Simulation summary

SrGe4O9 [P321] by r2SCAN -> average linear coefficient of thermal expansion (CTE) at 100 K 3.3 10⁻⁶/K, average linear coefficient of thermal expansion (CTE) at 200 K 4.9 10⁻⁶/K, average linear coefficient of thermal expansion (CTE) at 300 K 6.1 10⁻⁶/K, average linear coefficient of thermal expansion (CTE) at 400 K 6.8 10⁻⁶/K, average linear coefficient of thermal expansion (CTE) at 500 K 7.2 10⁻⁶/K, average linear coefficient of thermal expansion (CTE) at 700 K 7.6 10⁻⁶/K
ThCr2Si2-type Ir$_{2}$LaSi$_{2}$ by r2SCAN -> average linear coefficient of thermal expansion (CTE) at 100 K 4.9 10⁻⁶/K, average linear coefficient of thermal expansion (CTE) at 200 K 6.9 10⁻⁶/K, average linear coefficient of thermal expansion (CTE) at 300 K 7.5 10⁻⁶/K, average linear coefficient of thermal expansion (CTE) at 400 K 7.8 10⁻⁶/K, average linear coefficient of thermal expansion (CTE) at 500 K 7.9 10⁻⁶/K, average linear coefficient of thermal expansion (CTE) at 700 K 7.9 10⁻⁶/K